r2SCAN predicts that Sc8Ru2Ag (Imm2) has an energy above the convex hull of 34 meV atom⁻¹, an E_coh of 4.65 eV per atom, an electronic density of states at the Fermi level N(E_F) of 0.80 per eV per atom, an unenhanced Sommerfeld coefficient γ of 20.9 mJ/(mol K²) and a ρ_calc of 4.87 g/cm³.

r2SCAN gives lanthanum ruthenium rhodium silicide (La₂RuRh₃Si₄) (P-4m2) an energy above the convex hull of 0.0 meV atom⁻¹, an E_coh of 6.01 eV per atom, an electronic density of states at the Fermi level N(E_F) of 0.37 per eV per atom, an unenhanced Sommerfeld coefficient γ of 8.7 mJ/(mol K²) and a ρ_calc of 7.51 g/cm³.

r2SCAN gives CaLa2Rh4Ga3 (P-4m2) an energy above the convex hull of 60 meV atom⁻¹, an E_coh of 4.81 eV per atom, an electronic density of states at the Fermi level N(E_F) of 0.46 per eV per atom, an unenhanced Sommerfeld coefficient γ of 10.9 mJ/(mol K²) and a ρ_calc of 7.80 g/cm³.

r2SCAN predicts that Ca8IrPd2 (C2/m) has an energy above the convex hull of 76 meV atom⁻¹, an E_coh of 3.26 eV per atom, an electronic density of states at the Fermi level N(E_F) of 0.55 per eV per atom, an unenhanced Sommerfeld coefficient γ of 14.2 mJ/(mol K²), a ρ_calc of 3.86 g/cm³ and a DFT+SOC formation energy of -0.342 eV per atom.

r2SCAN gives YTi₄Co₅ intermetallic (P4/mmm) an energy above the convex hull of 32 meV atom⁻¹, an E_coh of 4.97 eV per atom, an electronic density of states at the Fermi level N(E_F) of 0.51 per eV per atom, an unenhanced Sommerfeld coefficient γ of 12.0 mJ/(mol K²) and a ρ_calc of 6.64 g/cm³.

r2SCAN gives Sc₄RhPt₂Ag intermetallic (R-3m) an energy above the convex hull of 11 meV atom⁻¹, an E_coh of 5.48 eV per atom, an electronic density of states at the Fermi level N(E_F) of 0.49 per eV per atom, an unenhanced Sommerfeld coefficient γ of 9.20 mJ/(mol K²), a ρ_calc of 9.07 g/cm³ and a DFT+SOC formation energy of -1.000 eV per atom.

In the lab, Fe2C (phase not stated) shows a density of 7.16 g/cm³ (X-ray density). r2SCAN gives eta-Fe₂C an energy above the convex hull of 199 meV atom⁻¹, an E_coh of 5.45 eV per atom, an electronic density of states at the Fermi level N(E_F) of 0.53 per eV per atom, an unenhanced Sommerfeld coefficient γ of 3.72 mJ/(mol K²) and a ρ_calc of 7.24 g/cm³.

r2SCAN+rVV10 predicts that Y₆SbAs₃Se₂ (C2/m) has an energy above the convex hull of 15 meV atom⁻¹, an E_coh of 5.50 eV per atom, an electronic density of states at the Fermi level N(E_F) of 0.29 per eV per atom, an unenhanced Sommerfeld coefficient γ of 8.0 mJ/(mol K²), a ρ_calc of 5.73 g/cm³ and a DFT+SOC formation energy of -1.876 eV per atom.

r2SCAN gives Fe₂Co intermetallic (C2/m) an energy above the convex hull of 32 meV atom⁻¹, an E_coh of 4.82 eV per atom, an electronic density of states at the Fermi level N(E_F) of 0.34 per eV per atom, an unenhanced Sommerfeld coefficient γ of 2.43 mJ/(mol K²) and a ρ_calc of 8.23 g/cm³.

r2SCAN gives CaAgO2 (Cmmm) an energy above the convex hull of 20 meV atom⁻¹, an E_coh of 4.37 eV per atom, an electronic density of states at the Fermi level N(E_F) of 0.20 per eV per atom, an unenhanced Sommerfeld coefficient γ of 1.84 mJ/(mol K²) and a ρ_calc of 5.66 g/cm³.

r2SCAN predicts that ZrRuAl (Pnma) has an energy above the convex hull of 79 meV atom⁻¹, an E_coh of 5.86 eV per atom, an electronic density of states at the Fermi level N(E_F) of 0.56 per eV per atom, an unenhanced Sommerfeld coefficient γ of 3.96 mJ/(mol K²) and a ρ_calc of 7.12 g/cm³.

r2SCAN predicts that scandium indium germanide (Sc₂InGe) (P2₁/m) has an energy above the convex hull of 87 meV atom⁻¹, an E_coh of 4.25 eV per atom, an electronic density of states at the Fermi level N(E_F) of 0.67 per eV per atom, an unenhanced Sommerfeld coefficient γ of 6.28 mJ/(mol K²) and a ρ_calc of 5.32 g/cm³.

r2SCAN predicts that barium zinc osmium oxide (Ba₂ZnOsO₆) (Fm-3m) has an energy above the convex hull of 0.0 meV atom⁻¹, an E_coh of 5.22 eV per atom, an electronic density of states at the Fermi level N(E_F) of 0.54 per eV per atom, an unenhanced Sommerfeld coefficient γ of 12.8 mJ/(mol K²), a ρ_calc of 7.85 g/cm³ and a DFT+SOC formation energy of -2.153 eV per atom.

r2SCAN gives Ti₃Ni₇ intermetallic (P-1) an energy above the convex hull of 42 meV atom⁻¹, an E_coh of 5.07 eV per atom, an electronic density of states at the Fermi level N(E_F) of 0.71 per eV per atom, an unenhanced Sommerfeld coefficient γ of 16.7 mJ/(mol K²) and a ρ_calc of 7.74 g/cm³.

r2SCAN gives Ti₃Cu₂Zn₃ intermetallic (Immm) an energy above the convex hull of 34 meV atom⁻¹, an E_coh of 3.47 eV per atom, an electronic density of states at the Fermi level N(E_F) of 0.55 per eV per atom, an unenhanced Sommerfeld coefficient γ of 10.40 mJ/(mol K²) and a ρ_calc of 6.77 g/cm³.

r2SCAN predicts that Fe2PdAu (P4/mmm) has an energy above the convex hull of 51 meV atom⁻¹, an E_coh of 4.25 eV per atom, an electronic density of states at the Fermi level N(E_F) of 0.57 per eV per atom, an unenhanced Sommerfeld coefficient γ of 5.36 mJ/(mol K²), a ρ_calc of 12.05 g/cm³ and a DFT+SOC formation energy of -0.049 eV per atom.